{"formula": "Ti3Ir2NiZn2Si", "sg": "Amm2", "xc": "DFT (r2SCAN)", "volume of the conventional unit cell [Å³]": 255.8, "number of formula units Z": 2}
{"formula": "TaNbMoP3", "sg": "R3", "xc": "SevenNet-0 (machine-learned potential)", "unit cell volume (hexagonal axes) [Å³]": 279.6, "number of formula units Z": 3, "volume per atom [Å³]": 15.53}